Calculated properties

crystal; space group; method; result
rock-salt SnSe; Fm-3m; GGA-PBEsol; volume of the unit cell (8 atoms) 209.3 Å³
SrGaAs; P3m1; revTPSS; "volume of the unit cell 77.26 Å³; number of formula units Z 1"
tetragonal AgAl4InSe8; P-42m; WC; volume of the unit cell (Z = 1) 349.3 Å³
rhombohedral AlBAs2; R3m; GGA-PBEsol; "volume of the unit cell (hexagonal axes) 217.1 Å³; number of formula units Z 3"
trigonal YMgAu2Zn2; P-3m1; r²SCAN; volume of the unit cell (6 atoms) 113.6 Å³
cubic Sc2ZnSe4; Fd-3m; GGA-PBE; volume of the unit cell (56 atoms) 1356 Å³
tetragonal Ba3GeS5; I4/mcm; r²SCAN+rVV10; "volume of the unit cell 974.5 Å³; number of atoms in the cell 36"
TiAu2Cu; P4mm; r²SCAN; "volume of the unit cell 63.48 Å³; number of atoms in the cell 4; volume per atom 15.87 Å³"